First-principles data

crystal  symmetry  case  functional  result
YPd2Sn  Fm-3m  -  DFT (r2SCAN)  reflectance at a wavelength of 450 nm 24 %; reflectance at a wavelength of 550 nm 55 %; reflectance at a wavelength of 633 nm 57 %; reflectance at a wavelength of 650 nm 58 %
orthorhombic AlW2V(011) surface  Ama2  VWAl-terminated, with W beneath  DFT (r2SCAN)  vacuum work function 4.56 eV